Calculated properties

[r2SCAN with spin–orbit coupling] Co₆MoV [P6̄m2]: magnetic anisotropy constant K = -0.53 MJ/m³, magnetocrystalline anisotropy (MCA) = -0.041 meV per magnetic atom, spin magnetization μ₀M = 0.39 T
[r2SCAN with spin–orbit coupling] CrCdKF₆ [P3̄1c]: magnetic anisotropy constant K = 0.026 MJ/m³, magnetocrystalline anisotropy (MCA) = 0.024 meV per magnetic atom, spin magnetization μ₀M = 0.24 T
[r2SCAN with spin–orbit coupling] Tl3Zn2MnF9 [P-3m1]: magnetic anisotropy constant K = 0.0072 MJ/m³, magnetocrystalline anisotropy (MCA) = 0.0097 meV per magnetic atom
[r2SCAN with spin–orbit coupling] RhMn₃Zr₄ [Pmmm]: magnetic anisotropy constant K = 0.28 MJ/m³, magnetocrystalline anisotropy (MCA) = 0.084 meV per magnetic atom, μ₀H_K = 1.2 T, κ (magnetic hardness) = 1.03, theoretical maximum energy product = 65 kJ/m³, spin magnetization μ₀M = 0.57 T